Simulation summary

crystal & symmetry & theory & result \\
\hline
EuIr₂Ge₂ & I4/mmm & DFT-PBEsol & conventional cell volume 178.7 Å³; number of atoms in the cell 10; volume per atom 17.87 Å³ \\
Sn₂Si₃C₃ & Pm & PET-MAD-S 1.6 (machine-learned potential) & unit cell volume (Z = 1) 126.6 Å³ \\
Er₁₅Ga₂Si₁₄ & Immm & r2SCAN+rVV10 & volume of the unit cell 1278 Å³; number of formula units Z 2 \\
KBiF₆ (potassium hexafluorobismuthate) & R-3 & HISS & cell volume V (hexagonal axes, Z = 3) 399.4 Å³; volume per atom 16.64 Å³ \\
MgFe₂Ir₄Be & I4₁/amd & DFT (r2SCAN) & conventional cell volume 418.9 Å³; number of formula units Z 4 \\
In₂GaAs₃ & Imm2 & PET-MAD-S 1.6 (machine-learned potential) & cell volume (12 atoms) 317.7 Å³; volume per atom 26.47 Å³ \\
Hf₃CuN & Cmcm & DFT (r2SCAN) & unit-cell volume 316.4 Å³; number of formula units Z 4 \\
BaAlAu₂Ga & I-4m2 & DFT-PBEsol & cell volume 223.4 Å³; number of atoms in the cell 10; volume per atom 22.34 Å³ \\
CoRuNi₃Si₁₀ & Imm2 & DFT (r2SCAN) & volume of the unit cell (Z = 2) 395.2 Å³; volume per atom 13.17 Å³ \\
LuSbTe & I4/mmm & hybrid DFT (HSE06) & cell volume (12 atoms) 326.3 Å³ \\
CoPtNi₆ & Pmm2 & DFT-PBEsol & volume of the conventional unit cell 88.65 Å³; number of atoms in the cell 8 \\
ordered Cd₀.₅Hg₀.₅Te & R3m & Stillinger-Weber (force field) & unit-cell volume (hexagonal axes, 24 atoms) 812.2 Å³ \\
Pd2NiAl3 & P4/mmm & DFT-PBEsol & cell volume (Z = 1) 79.87 Å³ \\
AgAlSnSe4 & I-4 & r2SCAN+rVV10 & unit cell volume (14 atoms) 373.8 Å³ \\
Co₄NiSi₁₀ & Immm & GFN1-xTB (tight binding) & volume of the conventional unit cell (Z = 2) 415.2 Å³ \\
HfRh2Cu & P4/mmm & hybrid DFT (HSE06) & unit cell volume 58.41 Å³; number of formula units Z 1 \\
Ta₂O₅ (tantalum pentoxide) & I4/mmm & PET-OMat-S (machine-learned potential) & volume of the unit cell (14 atoms) 269.8 Å³; volume per atom 19.27 Å³ \\
Zr₂Ir₃Ga₂ & R-3m & mBEEF & unit cell volume (hexagonal axes) 359.9 Å³; number of formula units Z 3; volume per atom 17.14 Å³ \\
GaBP₂ & P-4m2 & PBEsol+D3(BJ) & volume of the unit cell 61.51 Å³; number of atoms in the cell 4; volume per atom 15.38 Å³ \\
anti-Ruddlesden-Popper Ba₄Sb₂O & I4/mmm & r2SCAN+rVV10 & unit cell volume (Z = 2) 502.2 Å³ \\
TiOS & P21/m & r2SCAN+rVV10 & cell volume V (Z = 2) 98.70 Å³; volume per atom 16.45 Å³ \\
BaSrNiGa & R3m & r2SCAN+rVV10 & cell volume V (hexagonal axes) 401.2 Å³; number of atoms in the cell 12 \\
SnGe₂Si₃N₈ & Pm & DFT-PBEsol & conventional cell volume 168.2 Å³; number of formula units Z 1 \\
Ge₃C₂ & I-4m2 & r2SCAN+rVV10 & cell volume V 302.6 Å³; number of formula units Z 4 \\